{"formula": "ZrTi3Si4", "sg": "Pm", "xc": "PBEsol", "cell volume V (8 atoms) [Å³]": 122.0}
{"formula": "Zn(NH2)2", "sg": "I-42d", "xc": "r2SCAN", "cell volume V (28 atoms) [Å³]": 268.0}
{"formula": "Al4GeO2(AsO4)4", "sg": "P1", "xc": "r2SCAN", "cell volume V [Å³]": 739.8, "number of formula units Z": 2}
{"formula": "NaCaPtSn", "sg": "F-43m", "xc": "r2SCAN", "cell volume V [Å³]": 332.2, "number of formula units Z": 4}
{"formula": "TlSi3As3", "sg": "P6_3/m", "xc": "r²SCAN+rVV10", "cell volume V [Å³]": 1062, "number of formula units Z": 6}
{"formula": "NaBiHf2O6", "sg": "Imm2", "xc": "MACE-MPA-0 (machine-learned potential)", "cell volume V (20 atoms) [Å³]": 269.8}
{"formula": "tantalum mononitride", "sg": "P6_3/mmc", "xc": "PBEsol", "cell volume V (8 atoms) [Å³]": 84.71}
{"formula": "WZrSi2O8", "sg": "Pm", "xc": "CHGNet 0.3.0 (machine-learned potential)", "cell volume V [Å³]": 123.5, "number of formula units Z": 1}
{"formula": "Al4Ta3NbO16", "sg": "C2", "xc": "MACE-MPA-0 (machine-learned potential)", "cell volume V [Å³]": 501.2, "number of formula units Z": 2}
{"formula": "LiF2", "sg": "P-1", "xc": "r2SCAN", "cell volume V [Å³]": 66.95, "number of atoms in the cell": 6}
{"formula": "RhZn3Sb3", "sg": "P63/mmc", "xc": "r²SCAN+rVV10", "cell volume V (Z = 2) [Å³]": 286.0}
{"formula": "Y6Sb3Te2Se", "sg": "C2/m", "xc": "OFR2", "cell volume V (Z = 2) [Å³]": 666.3}